First-principles data

When Ca$_2$Ba$_2$Sb$_2$O in I4/mmm is calculated with r²SCAN+rVV10, the energy of formation is -1.92 eV/atom.
We ran optB88-vdW on Nb$_2$HfN$_3$ in I4/mmm and found that its energy of formation is -1.41 eV/atom.
When MnScSb in P4/nmm is calculated with DFT (r2SCAN), the energy of formation is -0.67 eV/atom.
When InScAl2N4 in R-3m is calculated with DFT-PBEsol, the energy of formation is -1.08 eV/atom.
When AuBaSb in P6$_3$/mmc is calculated with hybrid DFT (HSE06), the energy of formation is -1.04 eV/atom.
We ran r²SCAN+rVV10 on MoNbO$_5$Br in Cm and found that its energy of formation is -2.19 eV/atom.
We ran PET-OMAD-S (machine-learned potential) on MoVTaP$_3$ in P$\bar{6}$ and found that its energy of formation is -0.91 eV/atom.
When NbIrBa$_2$O$_6$ in P4/mmm is calculated with DFT (r2SCAN), the energy of formation is -2.53 eV/atom.
We ran PW91 on AlTi$_4$Si$_4$Ge$_3$ in C2 and found that its energy of formation is -0.43 eV/atom.
We ran DFT (r2SCAN) on CoZrAs in P6$_3$mc and found that its energy of formation is -0.79 eV/atom.
We ran DFT (r2SCAN) on KInC$_2$N$_4$ in R$\bar{3}$m and found that its energy of formation is -0.21 eV/atom.
When Ba2FeTaO6 in Fm-3m is calculated with DFT (r2SCAN), the energy of formation is -2.92 eV/atom.
When Ba3CaNd2Zn12 in Imm2 is calculated with DFT (r2SCAN), the energy of formation is -0.31 eV/atom.
When VZrF$_6$ in P4/mmm is calculated with r²SCAN+U, the energy of formation is -3.60 eV/atom.
When SnIn$_2$Pd$_9$ in P4/mmm is calculated with DFT (r2SCAN), the energy of formation is -0.48 eV/atom.
When AlAuLa in Pnma is calculated with DFT-PBEsol, the energy of formation is -0.75 eV/atom.
When ordered In$_{0.5}$Ga$_{0.5}$N in I$\bar{4}$2d is calculated with DFT (r2SCAN), the energy of formation is -0.34 eV/atom.
When Al$_2$Pt$_2$BaLi in P$\bar{3}$m1 is calculated with r²SCAN+rVV10, the energy of formation is -0.88 eV/atom.
We ran r²SCAN+rVV10 on GaIn$_2$BiS$_6$ in P2$_1$/m and found that its energy of formation is -0.72 eV/atom.
When Cu$_2$BiYS$_4$ in P3m1 is calculated with DFT (r2SCAN), the energy of formation is -0.96 eV/atom.
When CrSbO$_3$ in R$\bar{3}$ is calculated with DFT (r2SCAN), the energy of formation is -1.92 eV/atom.
We ran DFT (r2SCAN) on LaTcGeSi in Cmcm and found that its energy of formation is -0.72 eV/atom.
We ran DFT-PBE on RuTa$_2$B$_2$ in P4/mnc and found that its energy of formation is -0.68 eV/atom.
We ran DFT (r2SCAN) on ordered Hg$_{0.5}$Zn$_{0.5}$S$_2$C$_2$N$_2$ in I$\bar{4}$ and found that its energy of formation is 0.09 eV/atom.